TaBa2N3 (C2/c, #15), at 600 kelvin / r2SCAN meta-GGA / κ_ph: 1.1 W/m·K / phonon thermal conductivity of the isotopically pure crystal: 1.1 W/m·K / polycrystalline lattice thermal conductivity (100 nm grain size): 1.0 W/m·K / lattice heat diffusivity: 0.58 mm²/s / heat capacity at constant volume (C_v): 1.93 MJ/(m³ K) / anharmonic phonon line width in % of frequency (heat-capacity-weighted average): 6.1